Simulation summary

Calculations on Na6IrO6(O2) (P-1) with DFT-r2SCAN yield a calculated whole band gap of the insulating spin of 1.00 eV.

With DFT-r2SCAN, we obtain for Sr2ZrOsO6 (C2/m) a calculated whole band gap of the insulating spin of 2.79 eV.